With r²SCAN with spin–orbit coupling, we obtain for SrCo₂Sb₂ (space group I4/mmm) a Co orbital moment for magnetization along the c axis of 0.057 μB and an orbital moment μL of Co for spins parallel to the a axis of 0.055 μB. With r²SCAN with spin–orbit coupling, we obtain for Cr₂NiPt₆ (space group Fmmm) a Cr orbital moment for magnetization along the c axis of 0.107 μB. With r²SCAN with spin–orbit coupling, we obtain for TiCr₃Ga₂C₂ (space group P3m1) a Ti orbital moment for magnetization along the c axis of -0.003 μB and an orbital moment μL of Ti for spins parallel to the a axis of -0.004 μB. Calculations on B2 MnZn (space group Pm3̄m) with r²SCAN with spin–orbit coupling yield an orbital moment μL of Mn for spins parallel to the a axis of 0.002 μB. Calculations on TiFe4Al (space group F-43m) with r²SCAN with spin–orbit coupling yield an orbital moment μL of Ti for spins parallel to the a axis of -0.020 μB, an orbital moment μL of Fe for spins parallel to the a axis of 0.036 μB and an orbital moment μL of Al for spins parallel to the a axis of 0.002 μB. Calculations on V₃WTe₇Se (space group R3m) with r²SCAN with spin–orbit coupling yield a Se orbital moment for magnetization along the c axis of 0.001 μB. Calculations on La₂YFe₉ (space group R3̄m) with r²SCAN with spin–orbit coupling yield a La orbital moment for magnetization along the c axis of -0.016 μB. Calculations on Sc₂MnIn (space group P4/mmm) with r²SCAN with spin–orbit coupling yield an In orbital moment for magnetization along the c axis of -0.001 μB.